InTa₇O₁₉ (P6̄c2); DFT-r2SCAN; B/G 4.41; longitudinal wave speed c_L 5.65 km/s; shear sound velocity 2.36 km/s; Debye-averaged speed of sound 2.67 km/s; Θ_D 344 K; κ_min 1.1 W/m·K
amorphous Mo72Ti16Si12; DFT-r2SCAN (remark: a learned potential made the glass; not converged); Seebeck coefficient (300 K) 0.4 uV/K
BaWF₆ (Fm3̄m), uniaxial ε_[001] = +2%, ε_⊥ = 0; vdW-DF3-opt1; computed bandgap energy 0.00 eV
La₂Co₃IrAs₄ (P4̄m2), 193Ir Mössbauer spectrum; DFT-r2SCAN; Ir Mössbauer shift δ (w.r.t. Ir metal) -0.71 mm/s
TaZn₃Ga₃ (R3̄m); DFT-r2SCAN; magnitude of the Zn quadrupole coupling constant 24.9 MHz; position of the highest-frequency peak in the zinc NQR spectrum 7.12 MHz; V_zz at the Ga nucleus -10.6 ×10²¹ V/m²; EFG asymmetry (Ga) 0.33; magnitude of the Ga quadrupole coupling constant 44.0 MHz; position of the highest-frequency peak in the gallium NQR spectrum 22.4 MHz
Cu2C4N2H3SCl (P-1); r2SCAN+rVV10; exfoliation energy per unit area 19.9 meV Å⁻²; exfoliation energy E_exf 23 meV per atom; IE (monolayer) 3.77 eV; monolayer EA 2.38 eV
La₂Pd₅Zn₂ (P4/mmm); DFT-r2SCAN; L* (CIELAB colour) 73; redness (a*) 3; colour coordinate b* -4; C*_ab 5
YAlSe3 (Ama2); r2SCAN and r2SCAN+rVV10 (remark: signs depend on the cell's orientation); r33 3.01 pm/V; r23 -1.45 pm/V; r51 -0.88 pm/V; r13 -0.78 pm/V; r42 -0.28 pm/V
indium phosphide, N–vacancy complex (N_P–V_In); DFT-HSE06 (remark: N_P–v_In(+1) can rearrange into a lower defect; the host may rearrange around N_P–v_In(+1); N_P–v_In can rearrange into a lower defect); metastable (+2/+1) thermodynamic transition level above the valence band edge 0.21 eV; metastable (+2/+1) thermodynamic transition level below the conduction band edge 1.14 eV
lanthanum indate (P2₁/m); DFT-r2SCAN; shear modulus G 42.5 GPa; modulus of elasticity 110 GPa; Poisson ratio 0.30; calculated density 6.14 g cm⁻³; bulk modulus of elasticity 71.5 GPa; universal anisotropy index A^U 1.8
orthorhombic NH₄BF₄; r2SCAN+rVV10; dE_g/dP 166 meV/GPa; computed volume deformation potential of the band gap a_V -4.17 eV; computed hydrostatic deformation potential of the lowest direct gap (dE/d ln V) -4.17 eV; bulk modulus of elasticity 25.1 GPa; vs measured: bulk modulus = 15.7 GPa
Zr₂CrB₆ (P6/mmm); DFT-r2SCAN; optical absorption per unit volume of a small spherical particle in water between 400 and 700 nm 13 μm²/μm³; optical absorption per unit volume of a small spherical particle in water between 700 and 1350 nm 6.1 μm²/μm³